Simulation summary

compound	symmetry	theory	total magnetic moment per atom [μB per atom]
Mo	Im-3m	SCAN	0.00
double perovskite LiLa<sub>2</sub>OsO<sub>6</sub>	-	HSE06	0.30
KCrAs<sub>2</sub>OSe<sub>6</sub>	C2	r²SCAN+rVV10	0.00
Pb<sub>2</sub>NiPdO<sub>6</sub>	R3	r²SCAN+U	0.00